Simulation summary

Within LDA, a neutral H interstitial in VCuAl [I4mm] (27-atom cell) is found to have a density of electronic states g(E) within roughly 0.4 eV on either side of the Fermi level of 0.548 states/eV per atom.
Within r²SCAN, Ga substituting for Al (next to 6 Al, 1 Pt and 7 Rh) in Rh5PtAl6 [C2/m] (1 in 18) is found to have a density of electronic states g(E) within roughly 0.4 eV on either side of the Fermi level of 0.309 states/eV per atom.
Within GGA-PBEsol, TaHf7N4 [P3m1] is found to have a density of electronic states g(E) within roughly 0.4 eV on either side of the Fermi level of 0.594 states/eV per atom.
trigonal Mo2 O8 V1 [P3̄m1, #164] was studied in rev-vdW-DF2, where its density of electronic states g(E) within roughly 0.4 eV on either side of the Fermi level equals 0.283 states/eV per atom, its electron spin polarization in an energy window around EF equals 73.59 % and its largest on-site spin moment equals 0.812 μB.
Within GGA-PBEsol, monoclinic Ba1 Nb3 O8 [P2₁/m, #11] is found to have a density of electronic states g(E) within roughly 0.4 eV on either side of the Fermi level of 0.242 states/eV per atom.
hexagonal Hf5 O6 Zr1 [P6̄, #174] was studied in optB86b-vdW, where its density of electronic states g(E) within roughly 0.4 eV on either side of the Fermi level equals 0.059 states/eV per atom.
The La_{Sr} defect in orthorhombic Cu1 O2 Sr1 [Cmcm, #63] (1 in 8) was studied in r²SCAN, where its density of electronic states g(E) within roughly 0.4 eV on either side of the Fermi level equals 0.220 states/eV per atom.
Within r²SCAN, tetragonal Al8 In1 [I4/mmm, #139] (remark: doubtful) is found to have a density of electronic states g(E) within roughly 0.4 eV on either side of the Fermi level of 0.417 states/eV per atom.